DFT results

AcLiN₃V (Cmcm) | DFT (r2SCAN) | calculated band gap Eg 0.7 eV
CaPt₂Y (Fm-3m) | DFT-PBEsol | calculated band gap Eg 0.0 eV
In₂MgSe₂Te₂ (C2) | hybrid DFT (HSE06) | calculated band gap Eg 1.9 eV
Al₂Ga₂NSb₃ (Cm) | HSE12s | calculated band gap Eg 0.0 eV
Ga₇PSb₆ (I-4m2) | HSEsol | calculated band gap Eg 0.7 eV
CaVBr5Cl (P1) | r²SCANh | calculated band gap Eg 1.4 eV
AuGaZr (F-43m) | PBEsol+SOC | calculated band gap Eg 0.4 eV
CuNbVO6 (P1) | hybrid DFT (HSE06) | calculated band gap Eg 3.7 eV
Al₃Ru₄Ti (P4/mmm) | hybrid DFT (HSE06) | calculated band gap Eg 0.0 eV
B₂MoRe (Amm2), cell parameters taken from ReCrB₂ | SOGGA11 | calculated band gap Eg 0.0 eV
BaPb₃S₄ (Cmmm), [010] axis strained uniaxially by -0.8% | hybrid DFT (HSE06) | calculated band gap Eg 1.3 eV
erlichmanite (osmium disulfide), at the r2SCAN geometry | PBE0 | calculated band gap Eg 1.4 eV [measured: optical gap = 2.0 eV (298 K)]
HfO₈SiSn₂ (Cmmm) | hybrid DFT (HSE06) | calculated band gap Eg 4.1 eV
CaSnZn (P6₃/mmc) | DFT-PBEsol | calculated band gap Eg 0.0 eV
Ag2CdSiO4 (I-4) | DFT (r2SCAN) | calculated band gap Eg 0.2 eV
CN₅Zr₆ (P4/mmm) | hybrid DFT (HSE06) | calculated band gap Eg 0.0 eV
CsCm2Br6 (P-31m) | r²SCAN+rVV10 | calculated band gap Eg 0.3 eV
Cl₈HfNa₂Pb (P2/m) | hybrid DFT (HSE06) | calculated band gap Eg 3.6 eV
A15 IrTi₃ (Pm-3n), [110] axis strained uniaxially by +2.25% | hybrid DFT (HSE06) | calculated band gap Eg 0.0 eV [measured: unstrained IrTi3 (A15, Pm-3n): band gap = 0 eV (a metal, no gap)]
Hf2MnAu (P4/mmm) | DFT (r2SCAN) | calculated band gap Eg 0.0 eV
ordered PbHf₀.₅Ti₀.₅O₃ (P2₁/c) | hybrid DFT (HSE06) | calculated band gap Eg 3.5 eV
GaNbPt₆ (P4/mmm) | DFT (r2SCAN) | calculated band gap Eg 0.0 eV
osmium tetroxide (OsO₄) (I-42m) | hybrid DFT (HSE06) | calculated band gap Eg 4.5 eV
C₁₆H₁₂N₂O₅ (P-1) | r²SCAN+rVV10 | calculated band gap Eg 1.4 eV